Simulation summary

Calculations on NaGe₂ [C2/m] with DFT-r2SCAN yield a net magnetic moment of 0.00 μB per formula unit.
With DFT-r2SCAN, we obtain for Ti3CuGa3 [C2/m] a net magnetic moment of 0.00 μB per formula unit.